Simulation summary

Within r²SCAN, CsTaW2N6 in I41/a is found to have a unit cell volume (160 atoms) of 3445 Å³ and a volume per atom of 21.53 Å³.
Within MACE-MPA-0 (machine-learned potential), MgCdZn2Te4 in R3m is found to have a unit cell volume (hexagonal axes, 24 atoms) of 785.4 Å³ and a volume per atom of 32.73 Å³.
gamma-Si3N4 in Fd-3m was studied in PET-OMat-S (machine-learned potential), where its unit cell volume (Z = 8) equals 472.2 Å³.
Within r²SCAN, lead(II) titanate in Imma is found to have a unit cell volume (20 atoms) of 244.5 Å³ and a volume per atom of 12.23 Å³.